At the r²SCAN, with independent particles level, Mo3 N4 Ti1 in Fmm2, No. 42 (gap: HSE06, wavelength: 365, period: 100, width: 27, height: 150) shows a film's refractive index n at 365 nm of 4.01 and a film's extinction coefficient k at 365 nm of 2.43.

According to PBEsol, with independent particles, Ge1 Si1 W1 in P4/nmm, No. 129 (gap: HSE06, wavelength: 365, period: 100, width: 30, height: 150) has a film's refractive index n at 365 nm of 4.38 and a film's extinction coefficient k at 365 nm of 3.14.

According to PBEsol, with independent particles, C1 N1 Re2 W2 in P-6m2, No. 187 (gap: HSE06, wavelength: 365, period: 100, width: 30, height: 150) has a film's refractive index n at 365 nm of 4.08 and a film's extinction coefficient k at 365 nm of 2.65.